Calculated properties

Bi3O2Se3 [No. 139] by G0W0 from HSE06 with spin-orbit coupling -> inversion energy by G0W0 (negative if inverted) 0.74 eV, margin of the class by G0W0 0.74 eV, lasting inversion energy by G0W0 0.74 eV